DFT results

| formula | symmetry | theory | result |
|---|---|---|---|
| Zr$_2$Pt | I4/mcm | r²SCAN | volume of the conventional unit cell 243.6 Å³; number of atoms in the cell 12 |
| CsKRbIrH$_6$ | F$\bar{4}$3m | PET-OMat-S+D3(BJ) (machine-learned potential) | volume of the conventional unit cell (Z = 4) 652.8 Å³; volume per atom 16.32 Å³ |
| NaTaN$_2$ | R$\bar{3}$m | r²SCAN | volume of the conventional unit cell (hexagonal axes) 142.7 Å³; number of formula units Z 3 |
| KNa2H3 | Immm | r2SCAN+D4 | volume of the conventional unit cell 204.1 Å³; number of formula units Z 2; volume per atom 17.01 Å³ |
| Mn$_2$FeO$_3$ | C2/m | r2SCAN+U | volume of the conventional unit cell (Z = 2) 128.4 Å³ |
| HgWO$_4$ | I4$_1$/a | SevenNet-l3i5 (machine-learned potential) | volume of the conventional unit cell 330.6 Å³; number of formula units Z 4 |
| CsRbBr$_2$F$_2$ | Cmcm | HSE06 | volume of the conventional unit cell (24 atoms) 716.1 Å³; volume per atom 29.84 Å³ |
| Na$_2$BeSbH | R3m | r²SCAN | volume of the conventional unit cell (hexagonal axes, Z = 3) 292.3 Å³; volume per atom 19.49 Å³ |
| CoIBr | Cc | r2SCAN+U | volume of the conventional unit cell (Z = 4) 422.3 Å³; volume per atom 35.19 Å³ |
| La2Au3 | Cmcm | r²SCAN | volume of the conventional unit cell 520.6 Å³; number of formula units Z 4; volume per atom 26.03 Å³ |
| TaCoSi | Pnma | r²SCAN | volume of the conventional unit cell (12 atoms) 156.1 Å³ |
| SrCo$_2$O$_3$ | Cmmm | HISS | volume of the conventional unit cell (12 atoms) 155.3 Å³ |
| Ca2RuGa | R3m | PBEsol | volume of the conventional unit cell (hexagonal axes, Z = 3) 327.8 Å³ |
| CaNiCuSi | P6$_3$mc | PET-OMat-S (machine-learned potential) | volume of the conventional unit cell (8 atoms) 139.4 Å³ |
| cubic GeTe | Fm-3m | r²SCAN | volume of the conventional unit cell 211.0 Å³; number of formula units Z 4 |
| MnMg3Se4 | P-42m | HISS | volume of the conventional unit cell 209.2 Å³; number of atoms in the cell 8 |
| Sn2SeTe | R-3m | SevenNet-0 (machine-learned potential) | volume of the conventional unit cell (hexagonal axes, 12 atoms) 362.3 Å³; volume per atom 30.20 Å³ |
| SiGe | P$\bar{4}$m2 | r²SCAN | volume of the conventional unit cell 170.9 Å³; number of formula units Z 4 |
| ferroelectric LiTaO3 | R3c | CHGNet 0.3.0 (machine-learned potential) | volume of the conventional unit cell (hexagonal axes, 30 atoms) 328.1 Å³ |
| ZrV$_2$N$_3$ | P$\bar{3}$m1 | PET-OMat-S (machine-learned potential) | volume of the conventional unit cell 59.54 Å³; number of atoms in the cell 6 |
| Ba3IrO5 | Pnnm | r2SCAN+rVV10 | volume of the conventional unit cell (Z = 4) 591.8 Å³ |
| InGa3Al2As6 | Cm | PBE | volume of the conventional unit cell (24 atoms) 590.5 Å³ |
| NaAlH4 | Imma | r²SCAN | volume of the conventional unit cell (Z = 4) 302.9 Å³; volume per atom 12.62 Å³ |
| γ-CuTi-type ZrAg | - | LDA | volume of the conventional unit cell 75.40 Å³; number of formula units Z 2 |